First-principles data

Calculations on the 193Ir Mössbauer spectrum of Y2IrP in Amm2 with DFT (r2SCAN) yield an Ir isomer shift δ (vs. Ir metal) of 1.63 mm/s. With DFT (r2SCAN), we obtain for the 193Ir Mössbauer spectrum of Sc6IrCu5 in Cmmm, No. 65 an Ir isomer shift δ (vs. Ir metal) of 2.14 mm/s. With DFT (r2SCAN), we obtain for the 193Ir Mössbauer spectrum of Ni14IrPt in Amm2, No. 38 an Ir isomer shift δ (vs. Ir metal) of 0.99 mm/s.